ZrTi4N6 (Cmcm); DFT (PBEsol); ħΩ_p: 3.2 eV; rms electron speed at EF: 0.33 ×10⁶ m/s; spin-summed Fermi-level DOS: 0.36 per eV per atom; λ: 0.79; λtr: 0.87; median phonon energy weighted by α_tr²F(ω)/ω: 34 meV
Ti4N3 (Cmmm); r2SCAN meta-GGA; ħΩ_p: 4.1 eV; rms electron speed at EF: 0.36 ×10⁶ m/s; spin-summed Fermi-level DOS: 0.52 per eV per atom; λ: 0.45; λtr: 0.53; median phonon energy weighted by α_tr²F(ω)/ω: 33 meV
Nb2B3 (Cmcm); r2SCAN meta-GGA; plasma frequency along the a axis: 5.7 eV; b-axis plasma energy: 4.8 eV; ωp (E ∥ c): 6.4 eV
CaPdCd (Pnma); r2SCAN meta-GGA; plasma frequency along the a axis: 4.6 eV; b-axis plasma energy: 5.0 eV; ωp (E ∥ c): 4.7 eV
ordered Hf0.5Zr0.5C (P4/mmm); r2SCAN meta-GGA; plasma frequency along the a axis: 3.3 eV; ωp (E ∥ c): 3.4 eV
Co3Al9Si (P63/mmc); r2SCAN meta-GGA; ħΩ_p: 3.6 eV; rms electron speed at EF: 0.53 ×10⁶ m/s; spin-summed Fermi-level DOS: 0.23 per eV per atom; λ: 0.21; λtr: 0.20; median phonon energy weighted by α_tr²F(ω)/ω: 30 meV
ZrB (R-3m); r2SCAN meta-GGA; ħΩ_p: 3.8 eV; rms electron speed at EF: 0.50 ×10⁶ m/s; spin-summed Fermi-level DOS: 0.30 per eV per atom; λ: 0.21; λtr: 0.24; median phonon energy weighted by α_tr²F(ω)/ω: 24 meV
Ti2InN (P63/mmc); r2SCAN meta-GGA; plasma frequency along the a axis: 3.4 eV; ωp (E ∥ c): 3.4 eV
MgAu2Ga (P63/mmc); PBEsol with spin–orbit coupling; ħΩ_p: 6.1 eV; rms electron speed at EF: 1.07 ×10⁶ m/s; spin-summed Fermi-level DOS: 0.22 per eV per atom; λ: 0.29; λtr: 0.30; median phonon energy weighted by α_tr²F(ω)/ω: 8.7 meV
SrLa2Ag3 (P4/mmm); r2SCAN meta-GGA; ħΩ_p: 4.3 eV; rms electron speed at EF: 0.51 ×10⁶ m/s; spin-summed Fermi-level DOS: 0.77 per eV per atom; λ: 0.59; λtr: 0.59; median phonon energy weighted by α_tr²F(ω)/ω: 6.7 meV
Ti4VRh3 (I4/mmm); r2SCAN meta-GGA; ħΩ_p: 2.4 eV; rms electron speed at EF: 0.32 ×10⁶ m/s; logarithmic average phonon frequency ω_log: 21 meV; α²F(ω)/ω-weighted RMS phonon energy: 24 meV; EPC constant λ × second moment of the phonon energy ⟨ω²⟩: 89 meV²; phonon energy ħω where cumulative λ(ω) reaches λ/2: 21 meV
Sc2Ru12P7 (P-6); r2SCAN meta-GGA; plasma frequency along the a axis: 1.4 eV; ωp (E ∥ c): 2.9 eV
BaAu2 (P6/mmm); r2SCAN meta-GGA; ħΩ_p: 4.2 eV; rms electron speed at EF: 0.84 ×10⁶ m/s; logarithmic average phonon frequency ω_log: 6.0 meV; α²F(ω)/ω-weighted RMS phonon energy: 7.2 meV; EPC constant λ × second moment of the phonon energy ⟨ω²⟩: 15 meV²; phonon energy ħω where cumulative λ(ω) reaches λ/2: 5.4 meV
CaSi3 (I4/mmm); r2SCAN meta-GGA; plasma frequency along the a axis: 5.2 eV; ωp (E ∥ c): 2.9 eV